Computed values

According to band alignment (HSE06, as a correction to r2SCAN+rVV10), the (010) Mg2CdS3 surface [Cc] has a minimum band offset relative to GaAs (HSE06) of 0.34 eV, an E_v(GaAs) − E_v (HSE06, lowest-energy facet) of 1.85 eV and a HSE06 conduction band offset relative to GaAs for the most stable surface of 0.34 eV.
According to r2SCAN meta-GGA, Ba2CuAl [Amm2] has a λ_dip (reflectance) of 410 nm and a dip reflectivity R_dip of 42 %.
At the HSE06+SOC level, electron transport in SrSe2 [I4/mcm] shows a thermoelectric power (TEP) at 300 K with doping of 1e+18 per cubic centimetre of -564 uV/K, a thermoelectric power (TEP) at 300 K with doping of 1e+19 per cubic centimetre of -367 uV/K, a thermoelectric power (TEP) at 300 K with doping of 1e+20 per cubic centimetre of -184 uV/K and a thermoelectric power (TEP) at 300 K with doping of 1e+21 per cubic centimetre of -70 uV/K.
According to r2SCAN+rVV10, the CaZrO3(010)/GaP(110) interface has a work of separation (WoS) of 1.14 J/m², a minimum distance across the interface d_min of 1.98 Å and a dipole potential step across the interface of -1.79 eV.
According to r2SCAN meta-GGA, the (30-1) Cd2OS surface [Cm] (Cd termination above CdO2S2, from the bulk band edges) has a surface ionization potential (IP) of 5.9 eV.
According to r2SCAN meta-GGA, CaY2ScAs4 [P2/m] (remark: metallic, and in good metals electrons carry most of the heat) has a B/G of 1.87, a longitudinal speed of sound of 5.09 km/s, a transverse speed of sound of 2.84 km/s, an average speed of sound of 3.17 km/s, a Debye characteristic temperature of 327 K and a theoretical minimum κ_L of 0.72 W/(m K).
According to r2SCAN+U, MgNi4O8 [Imm2] has a ρ of 4.88 g/cc and a signed distance to the hull of all other phases (positive above) of 89 meV per atom.
At the r2SCAN+rVV10 level, ScInS3 [Cmc21] shows a net magnetic moment μ of 0.0 μ_B/atom.